Calculated properties

Within GGA-PBEsol, LaCu2Si2 in I4/mmm is found to have a c-axis resistivity–mean free path product of 14.42 10⁻¹⁶ Ω m².

Within r2SCAN meta-GGA, CuIr in P4/mmm is found to have a c-axis resistivity–mean free path product of 5.523 10⁻¹⁶ Ω m², a ν (Hill average) of 0.362, a polycrystalline longitudinal elastic wave velocity v_l of 4.650 km s⁻¹, an aggregate shear-wave velocity V_S of 2.161 km s⁻¹ and a θ_D from the mean sound velocity of 307.7 K.

Within GGA-PBEsol, rock-salt ScAs in Fm-3m (-2% biaxial strain in the (001) plane) is found to have a c-axis resistivity–mean free path product of 36.65 10⁻¹⁶ Ω m², an energy difference ΔE with respect to the unstrained lattice of 12.61 meV/atom and an average in-plane normal stress (+ tensile, − compressive) of -5.349 GPa.

Within GGA-PBEsol, hexagonal rhenium diboride is found to have a c-axis resistivity–mean free path product of 6.176 10⁻¹⁶ Ω m².

Within GGA-PBE, hcp Mg in P63/mmc is found to have a c-axis resistivity–mean free path product of 9.101 10⁻¹⁶ Ω m².

Within GGA-PBEsol, Zr2TiC3 in P-3m1 is found to have a c-axis resistivity–mean free path product of 27.09 10⁻¹⁶ Ω m².

TiTa2Ru3 in P4/mmm was studied in r2SCAN meta-GGA, where its c-axis resistivity–mean free path product equals 6.060 10⁻¹⁶ Ω m².

cubic titanium monocarbide (+2.4% biaxial strain parallel to (001), zero out-of-plane strain) was studied in r2SCAN meta-GGA, where its c-axis resistivity–mean free path product equals 23.93 10⁻¹⁶ Ω m², its energy difference ΔE with respect to the unstrained lattice equals 22.10 meV/atom and its average in-plane normal stress (+ tensile, − compressive) equals 13.66 GPa.